formula, symmetry, functional, result
L12 ScGa3, -, LDA, conventional cell volume (4 atoms) 64.43 Å³
AgNiSe4, "P2/c, no. 13", r2SCAN, unit cell volume (12 atoms) 257.2 Å³
BaSc2Te4O12, P-1, HSE06, unit cell volume 327.3 Å³; number of formula units Z 1
Mg3Ga3N5, "R-3m, no. 166", HSE06, unit cell volume (hexagonal axes) 1562 Å³; number of formula units Z 12; volume per atom 11.83 Å³
ZrTa2Tc2Ru, "Cmmm, no. 65", r2SCAN, cell volume 196.6 Å³; number of atoms in the cell 12
HgMn4Te4, "I4/mmm, no. 139", r2SCAN, volume of the unit cell 561.4 Å³; number of formula units Z 2
Sc3Ag3VSe8, R-3m, PBEsol, unit-cell volume (hexagonal axes) 977.8 Å³; number of formula units Z 3; volume per atom 21.73 Å³
Cu9O10, P2/m, r2SCAN, cell volume (19 atoms) 219.5 Å³